Calculated properties

Compound	Symmetry	Case	Theory	Remark	Result
ZnTe/HgxCd1−xSe (x = 0.625) heterojunction (substrate: ZnTe(001))	-	-	HSE06 + SOC	-	conduction band offset ΔE_c (positive if lower in ZnTe) -2.028 eV; valence band offset ΔE_v (positive if lower in Hg0.625Cd0.375Se) 0.324 eV; computed E_g(ZnTe) 1.989 eV; computed E_g(Hg0.625Cd0.375Se) 0.285 eV
hexagonal MgB2	-	positive charge carriers (holes)	r²SCAN + SOC	The undoped crystal's own electrons and holes change the coefficient by 10 μV/K or more up to 10²¹ per cm³ at 300 K, up to 10²¹ at 600 K and up to 10²¹ at 900 K, and the second set's often at heavier doping and lower temperature too. Those values hang on the overlap, and on giving electrons and holes the same relaxation time. r2SCAN can close a real gap. HSE06 gives these bands no gap	absolute Seebeck coefficient S(T = 300 K) at doping level N = 1e+18 cm⁻³ 3 uV/K; absolute Seebeck coefficient S(T = 300 K) at doping level N = 1e+19 cm⁻³ 3 uV/K; absolute Seebeck coefficient S(T = 300 K) at doping level N = 1e+20 cm⁻³ 3 uV/K; absolute Seebeck coefficient S(T = 300 K) at doping level N = 1e+21 cm⁻³ 2 uV/K
Sn2LaGe	P4/mmm	-	r2SCAN	-	ħω_p (intraband, unscreened) 6.94 eV; lowest bare plasma energy over all polarisations 6.73 eV; lowest bulk plasmon energy 14.00 eV; quasi-static Q_LSPR (−ε_1/ε_2) at 633 nm 0.70; total solar absorptance of an opaque surface 25 %; visible light transmittance of a 10 nm film 19 %
TiCr2Na3Te6	C2/m	-	r²SCAN+rVV10	-	Weiss temperature 149 K
Li6Mg2Ta5Sb5O30	P1	-	r2SCAN	-	E_form -2.41 eV atom⁻¹
TlAuS2	I-42d	-	optB86b-vdW	-	mean atomic volume 25.6 Å^3/atom
CoY2As	Amm2	-	r2SCAN	-	plasma frequency 2.02 eV; root-mean-square Fermi velocity 2.97 ×10⁵ m/s; ρλ 37.9 ×10⁻¹⁶ Ω m²; smallest intraband plasma frequency 0.91 eV; maximum plasma energy ħω_p 2.93 eV; ρ × λ (best axis) 18.9 ×10⁻¹⁶ Ω m²
In2RhY	Cmcm	+1.6% biaxial strain in the (100) plane	HSE06	without LO-TO splitting	top zone-centre optical mode 176 cm⁻¹
Na2CeF6	P321	-	r2SCAN	-	per-atom electron population of the occupied Ce(5d) states 1.2; normalized first moment of the occupied Ce 5d projected density of states about the VBM -2.36 eV; per-atom electron population of the occupied Ce(4f) states 0.7; normalized first moment of the occupied Ce 4f projected density of states about the VBM -1.35 eV; per-atom electron population of the occupied F(2p) states 5.5; normalized first moment of the occupied F 2p projected density of states about the VBM -1.21 eV
GaS on ZrSSe	-	-	HSE06 with r²SCAN's spin-orbit shift	-	computed E_g(ZrSSe) 1.376 eV; computed E_g(GaS) 3.297 eV
Sn4Cs10Te3	I-42m	-	r²SCAN+rVV10	-	mass density 4.44 g/cm³; E_hull (compound itself excluded from the hull) 62 meV atom⁻¹; E_coh per atom 2.53 eV atom⁻¹
Ni3Cu	P4/mmm	-	r2SCAN	-	log-log slope of magnetic moment versus volume 0.85; modulus of hydrostatic compression 203 GPa
In2CuNaS4	I-42m	-	r²SCAN+rVV10	-	mass density 3.96 g/cm³; E_hull (compound itself excluded from the hull) 71 meV atom⁻¹; E_coh per atom 3.66 eV atom⁻¹
Pd2CuAg2	C2/c	-	r2SCAN	-	Pd 4d partial density of states at the Fermi level per eV per Pd atom 0.35; Cu 3d partial density of states at the Fermi level per eV per Cu atom 0.10; Ag 4d partial density of states at the Fermi level per eV per Ag atom 0.043
face-centered cubic Ag(111)/trigonal BaMg2As2(0001) contact, fit 2	-	-	r²SCAN+rVV10 with HSE06 band edges	this method failed a lab check: a barrier's change between two metals on one substrate	φ_Bn 0.583 eV; φ_Bp 0.990 eV
VMnSe4	C2/m	-	r²SCAN+rVV10	-	mean atomic volume 20.7 Å^3/atom